DFT results

| crystal | symmetry | theory | remark | magnetic moment [μB/formula unit] |
|---|---|---|---|---|
| calcium-ferrite-type CaGa$_2$O$_4$ | - | r2SCAN | - | 0.00 |
| GaNb$_5$O$_{12}$ | #2 | r2SCAN | - | 0.00 |
| SbNiF6 | R-3 | LDA (VWN) | another spin order may be lower | 1.24 |
| Eu$_5$Pd$_2$ | #15 | r2SCAN | - | 36.70 |
| O$_3$SeTl$_2$ | #164 | r²SCAN+rVV10 | - | 0.00 |
| Ge$_6$Ni$_7$Ti$_4$ | #229 | PBE | another spin order may be lower | 2.00 |
| L12 FePt$_3$ | - | GAM | other calculations of this phase find no net moment | 4.86 |
| Ti15Mn8Co8Ga | I4mm | r2SCAN | the magnetic order is undecided | 0.42 |
| ReSTe | #187 | PBE+D3(BJ) | - | 0.17 |
| Ba$_2$ClInO$_3$ | #129 | r²SCAN+rVV10 | - | 0.00 |
| NbNiPd | Imm2 | r2SCAN | - | 0.00 |
| La2TiMn3B4 | C222 | PBEsol | another spin order may be lower | 2.03 |
| Li3LaSb2 | P-3m1 | r2SCAN | - | 0.00 |
| FeGa2F9 | P-3m1 | LDA+U | other calculations of this phase find no net moment | 5.00 |
| Nb$_4$O$_6$Sr | #123 | r2SCAN | - | 0.00 |
| Li$_4$NbO$_{12}$Ta$_3$ | #146 | r2SCAN | - | 0.00 |